crystal & symmetry & case & functional & remark & result \\
\hline
HfO2 & Pca21 & F on O's site next to Si on Hf's site & hybrid DFT (HSE06) & some electrons of F_O–Si_Hf(-3) may be the host's own; some electrons of F_O–Si_Hf(-5) may be the host's own; F_O–Si_Hf(-5) may not be converged; the host may rearrange around F_O–Si_Hf(-5) & (−3/−5) defect level above the top of the valence band 5.64 eV; (−3/−5) defect level below the bottom of the conduction band 0.44 eV \\
monoclinic gallium sesquitelluride & Cc, no. 9 & H$_{\mathrm{i}}$ defect & r2SCAN+rVV10 with HSE06 band edges & - & (+1/−1) defect level above the top of the valence band 0.69 eV; (+1/−1) defect level below the bottom of the conduction band 0.66 eV \\
Ag$_{2}$BeSiS$_{4}$ & I$\bar{4}$ & V$_{\mathrm{Si}}$ center & r2SCAN with HSE06 band edges & further charges may be stable & (−2/−3) defect level above the top of the valence band 1.95 eV; (−2/−3) defect level below the bottom of the conduction band 1.43 eV; (−3/−4) defect level above the top of the valence band 2.71 eV; (−3/−4) defect level below the bottom of the conduction band 0.67 eV \\
monoclinic BaPdP$_{2}$O$_{8}$ & C2/m, no. 12 & H$_{\mathrm{i}}$ defect & r2SCAN with HSE06 band edges & further charges may be stable & (+1/0) defect level above the top of the valence band 1.51 eV; (+1/0) defect level below the bottom of the conduction band 1.09 eV \\
α-Al2O3 & R-3c & N on O's site next to Y on Al's site & PBE0 & the host may rearrange around N_O–Y_Al(+3) & (+3/+1) defect level above the top of the valence band 1.50 eV \\
2H-tungsten(IV) sulfide & - & Re$_{\mathrm{W}}$-C$_{\mathrm{S}}$ pair & DFT (r2SCAN) & at or just beyond a band edge in HSE06 & (+1/0) defect level above the top of the valence band -0.13 eV \\
trigonal calcium zinc arsenide CaZn$_{2}$As$_{2}$ & P$\bar{3}$m1, no. 164 & Li$_{\mathrm{Zn}}$ defect & r2SCAN with HSE06 band edges & - & (0/−1) defect level above the top of the valence band 0.01 eV; (0/−1) defect level below the bottom of the conduction band 1.27 eV \\
a-O-Ta (28.6 at.% Ta, balance O) & - & B$_{\mathrm{Ta}}$ defect, mean across sites & hybrid DFT (HSE06) & this method failed its lab check; a learned potential made the glass; the carrier often lies away from the defect & (−1/−2) defect level above the top of the valence band 1.21 eV; (−1/−2) defect level below the bottom of the conduction band 3.67 eV \\
tetragonal zirconium platinum gallium antimonide Zr$_{2}$Pt$_{2}$GaSb & I$\bar{4}$2d, no. 122 & H$_{\mathrm{i}}$ defect & r2SCAN with HSE06 band edges & - & (+1/−1) defect level above the top of the valence band 0.99 eV; (+1/−1) defect level below the bottom of the conduction band 0.41 eV \\
A-type yttrium(III) oxide & - & Zr$_{\mathrm{Y}}$ defect & hybrid DFT (HSE06) & - & (+1/0) defect level above the top of the valence band 5.05 eV; (+1/0) defect level below the bottom of the conduction band 0.69 eV; (0/−1) defect level above the top of the valence band 5.20 eV; (0/−1) defect level below the bottom of the conduction band 0.54 eV \\
tetragonal SiS2 & I-42d & Co on Si's site & r2SCAN with HSE06 band edges & - & (+1/0) defect level above the top of the valence band 0.62 eV; (+1/0) defect level below the bottom of the conduction band 3.58 eV; (0/−1) defect level above the top of the valence band 1.50 eV; (0/−1) defect level below the bottom of the conduction band 2.70 eV; (−1/−2) defect level above the top of the valence band 2.65 eV; (−1/−2) defect level below the bottom of the conduction band 1.55 eV \\
double perovskite MgLa$_{2}$GeO$_{6}$ & - & V$_{\mathrm{Ge}}$ defect & r2SCAN with HSE06 band edges & further charges may be stable & (0/−2) defect level above the top of the valence band 1.58 eV; (0/−2) defect level below the bottom of the conduction band 4.41 eV; (−2/−3) defect level above the top of the valence band 1.66 eV; (−2/−3) defect level below the bottom of the conduction band 4.34 eV; (−3/−4) defect level above the top of the valence band 1.80 eV; (−3/−4) defect level below the bottom of the conduction band 4.20 eV \\
monoclinic gallia & - & Ti$_{\mathrm{Ga}}$-Hf$_{\mathrm{Ga}}$ pair & hybrid DFT (HSE06) & - & (+2/+1) defect level above the top of the valence band 3.14 eV; (+2/+1) defect level below the bottom of the conduction band 1.04 eV \\
Ruddlesden-Popper ZrBa$_{2}$O$_{4}$ & I4/mmm, no. 139 & Al$_{\mathrm{Zr}}$ defect & hybrid DFT (HSE06) & - & (0/−1) defect level above the top of the valence band 0.84 eV; (0/−1) defect level below the bottom of the conduction band 3.76 eV \\
Li2GeF6 & P42/mnm & As on Ge's site & r2SCAN with HSE06 band edges & further charges may be stable & (+1/−1) defect level above the top of the valence band 5.33 eV; (+1/−1) defect level below the bottom of the conduction band 3.48 eV \\
orthorhombic zinc beryllium sulfide ZnBe$_{2}$S$_{3}$ & Fdd2, no. 43 & Cr$_{\mathrm{Zn}}$ defect & hybrid DFT (HSE06) & - & (+1/0) defect level above the top of the valence band 0.88 eV; (+1/0) defect level below the bottom of the conduction band 3.22 eV; (0/−1) defect level above the top of the valence band 2.78 eV; (0/−1) defect level below the bottom of the conduction band 1.32 eV \\
monoclinic yttrium gallium oxide Y$_{4}$Ga$_{2}$O$_{9}$ & P2$_{1}$/c, no. 14 & Ga$_{\mathrm{i}}$ defect & r2SCAN with HSE06 band edges & further charges may be stable & (+3/+1) defect level above the top of the valence band 3.02 eV; (+3/+1) defect level below the bottom of the conduction band 2.32 eV \\
beta-boric oxide & Cmc2$_{1}$, no. 36 & N$_{\mathrm{O}}$ defect, 8b site (0.21, 0.13, 0.35) & r2SCAN with HSE06 band edges & further charges may be stable & (0/−1) defect level above the top of the valence band 3.20 eV; (0/−1) defect level below the bottom of the conduction band 7.44 eV \\
tetragonal Al$_{3}$AgAs$_{2}$Se$_{2}$ & P$\bar{4}$m2, no. 115 & Se$_{\mathrm{As}}$ defect & hybrid DFT (HSE06) & - & (+1/0) defect level above the top of the valence band 2.03 eV; (+1/0) defect level below the bottom of the conduction band 0.03 eV \\
monoclinic RbBSe$_{3}$ & P2$_{1}$/c, no. 14 & Br$_{\mathrm{Se}}$ defect, reduced coordinates (0.04, 0.69, 0.86), position 4e & DD-RSH-CAM & further charges may be stable & (+1/−1) defect level above the top of the valence band 1.71 eV; (+1/−1) defect level below the bottom of the conduction band 1.57 eV \\
tetragonal ordered BeTe$_{0.5}$S$_{0.5}$ & I$\bar{4}$2d, no. 122 & N$_{\mathrm{Te}}$ defect & hybrid DFT (HSE06) & - & (0/−1) defect level above the top of the valence band 0.13 eV; (0/−1) defect level below the bottom of the conduction band 2.86 eV \\
trigonal AlScTeO$_{6}$ & P$\bar{3}$1c, no. 163 & Ce$_{\mathrm{Sc}}$ defect & r2SCAN with HSE06 band edges & - & (+1/0) defect level above the top of the valence band 3.34 eV; (+1/0) defect level below the bottom of the conduction band 1.95 eV \\
ordered Hf$_{0.5}$Zr$_{0.5}$O$_{2}$ & Pc, no. 7 & Ga$_{\mathrm{Hf}}$-Al$_{\mathrm{Hf}}$ pair, alloy with ordered site occupancy & hybrid DFT (HSE06) & some electrons of Al_Hf–Ga_Hf(-4) may be the host's own; Al_Hf–Ga_Hf(-4) may not be converged & (−2/−4) defect level above the top of the valence band 5.24 eV; (−2/−4) defect level below the bottom of the conduction band 0.34 eV \\
příbramite (copper antimony diselenide) & Pnma, no. 62 & Te$_{\mathrm{Sb}}$ defect & r2SCAN+rVV10 with HSE06 band edges & - & (+1/0) defect level above the top of the valence band 0.65 eV; (+1/0) defect level below the bottom of the conduction band 0.55 eV; (0/−1) defect level above the top of the valence band 0.66 eV; (0/−1) defect level below the bottom of the conduction band 0.55 eV \\
Be2TeSe & I-42d & N on Te's site & r2SCAN with HSE06 band edges & - & (0/−1) defect level above the top of the valence band 0.10 eV; (0/−1) defect level below the bottom of the conduction band 2.86 eV \\
MgO & Fm-3m & Sc on Mg's site next to a vacancy of O & PBE0 & at or just beyond a band edge in HSE06 & (0/−1) defect level above the top of the valence band 6.94 eV; (0/−1) defect level below the bottom of the conduction band 0.34 eV \\
orthorhombic arsenic(III) selenide & Pnma, no. 62 & Br$_{\mathrm{Se}}$ defect, 4c position, (x, y, z) = (0.37, 0.25, 0.56) & hybrid DFT (HSE06) & further charges may be stable; The perfect crystal gains by a distortion that a defect or a carrier set off in another calculation, so it is probably unstable at 0 K, and these numbers are for the undistorted form & (+1/−1) defect level above the top of the valence band 1.18 eV; (+1/−1) defect level below the bottom of the conduction band 0.09 eV \\
low quartz (silicon(IV) oxide) & - & Hf$_{\mathrm{Si}}$-Al$_{\mathrm{Si}}$ pair & hybrid DFT (HSE06) & the host may rearrange around Al_Si–Hf_Si(+1) & (+1/0) defect level above the top of the valence band 0.08 eV; (+1/0) defect level below the bottom of the conduction band 7.70 eV \\
orthorhombic Sr$_{7}$GeN$_{6}$ & Pbcn, no. 60 & C$_{\mathrm{N}}$ defect, crystallographic site 8d, x/a = 0.04, y/b = 0.4, z/c = 0.36 & r2SCAN with HSE06 band edges & - & (+1/0) defect level above the top of the valence band 0.77 eV; (+1/0) defect level below the bottom of the conduction band 1.38 eV; (0/−1) defect level above the top of the valence band 1.48 eV; (0/−1) defect level below the bottom of the conduction band 0.67 eV \\
cubic gallium monophosphide & - & Ga$_{\mathrm{i}}$ defect & DD-RSH-CAM & further charges may be stable & (+2/+1) defect level above the top of the valence band 0.84 eV; (+2/+1) defect level below the bottom of the conduction band 1.48 eV; (+1/0) defect level above the top of the valence band 2.29 eV; (+1/0) defect level below the bottom of the conduction band 0.03 eV \\
xenotime YPO4 & I41/amd & Zr on Y's site & hybrid DFT (HSE06) & - & (+1/0) defect level above the top of the valence band 5.06 eV; (+1/0) defect level below the bottom of the conduction band 2.77 eV; (0/−1) defect level above the top of the valence band 7.73 eV \\
wurtzite beryllium selenide & - & H$_{\mathrm{i}}$ defect & r2SCAN with HSE06 band edges & - & (+1/−1) defect level above the top of the valence band 1.46 eV; (+1/−1) defect level below the bottom of the conduction band 2.66 eV \\